Formula & Space group & Case & Theory & Remark & Result & measured \\
\hline
ZnO (zinc oxide) & R3m & (11$\bar{2}$0) face, 6.4 Å film & HSE & - & theoretical band gap 3.01 eV & bulk ZnO (phase not stated): band gap = 3.37 eV (bulk literature value) \\
Sc$_{6}$AlGaN$_{2}$ (scandium aluminum gallium nitride) & Fm$\bar{3}$m & - & r²SCAN & - & cell length a 8.773 Å; mass density 3.880 g/cm^3; average nearest-neighbor distance 2.375 Å & - \\
ferropseudobrookite (FeTi$_{2}$O$_{5}$) & - & - & HSE & - & theoretical band gap 1.94 eV & - \\
RbTiSe$_{2}$ (rubidium titanium selenide) & - & (001)-oriented film, about 8 Å thick (on the ordered crystal's own axes), with S for the outermost Se & HSE & - & CBM depth below vacuum 3.27 eV & - \\
Ba2AuS2Br & R-3m & - & SevenNet-0 (machine-learned potential) & without LO-TO splitting & maximum zone-center phonon frequency (no LO-TO splitting) 355 1/cm & - \\
LaAl intermetallic & Cmcm & - & r²SCAN & - & electron occupation of the 5d subshell per lanthanum atom 2.3; centroid of the occupied La 5d PDOS (E$_{F}$ = 0) -1.65 eV; electron occupation of the 4f subshell per lanthanum atom 0.1; centroid of the occupied La 4f PDOS (E$_{F}$ = 0) -1.12 eV; electron occupation of the 3p subshell per aluminum atom 2.1; centroid of the occupied Al 3p PDOS (E$_{F}$ = 0) -2.07 eV & - \\
Na₃GdBr₆ & P2₁/c, no. 14 & (011) surface & r2SCAN+rVV10 & - & surface energy 0.28 J/m^2 & - \\
Sr2MgWN4 & Pmmn & - & r²SCAN & has imaginary modes & minimum phonon frequency (negative if imaginary) -39 1/cm; upper limit of the phonon spectrum 968 1/cm; maximum ω$_{LO}$(Γ) 968 1/cm & - \\